a dielectric-dependent hybrid + SOC predicts that a Ba0.5Pb0.5Hf0.25Ti0.75O3/Bi0.5La0.5InO3 heterostructure, strained to Bi0.5La0.5InO3 (001) (remark: this method failed a lab check: barrier for electrons) has an electron barrier from the first layer into the second of 1.218 eV.
HSE06 + SOC predicts that a GaSb0.1875As0.8125/In0.1875Ga0.8125As0.75Sb0.25 heterostructure, strained to GaAs (001) has an electron barrier from the first layer into the second of -0.103 eV, a hole barrier from the first layer into the second of -0.161 eV, a computed first layer's gap of 0.989 eV and a computed second layer's gap of 0.726 eV.
a dielectric-dependent hybrid + SOC gives a Ca0.5Pb0.5Zr0.25Ti0.75O3/SrHfO3 heterostructure, strained to Sr0.5Pb0.5Zr0.5Ti0.5O3 (001) (remark: this method failed a lab check: barrier for electrons) an electron barrier from the first layer into the second of 2.201 eV.
a dielectric-dependent hybrid + SOC gives LaAl0.25Y0.75O3/PbZr0.25Hf0.75O3 on PbZr0.25Hf0.75O3(001) (remark: this method failed a lab check: barrier for electrons) an electron barrier from the first layer into the second of -2.665 eV.
HSE06 + SOC predicts that an AlSb0.3125As0.6875/Al0.75In0.25As heterostructure, strained to InP (001) has an electron barrier from the first layer into the second of 0.003 eV, a hole barrier from the first layer into the second of 0.227 eV, a computed first layer's gap of 1.523 eV and a computed second layer's gap of 1.753 eV.
HSE06 + SOC predicts that a Si/Ge0.125Si0.875 heterostructure, strained to Si0.625Ge0.375 (001) has an electron barrier from the first layer into the second of 0.103 eV, a hole barrier from the first layer into the second of -0.0595 eV, a computed first layer's gap of 0.875 eV and a computed second layer's gap of 0.918 eV.
HSE06 + SOC gives a GaP/Ga0.875In0.125P heterostructure, strained to GaP (001) an electron barrier from the first layer into the second of -0.037 eV, a hole barrier from the first layer into the second of -0.076 eV, a computed first layer's gap of 2.218 eV and a computed second layer's gap of 2.106 eV.
HSE06 + SOC gives an InP0.75As0.25/Ga0.4375In0.5625Sb heterostructure, strained to Al0.25Ga0.75Sb (110) an electron barrier from the first layer into the second of 0.676 eV and a computed first layer's gap of 0.598 eV.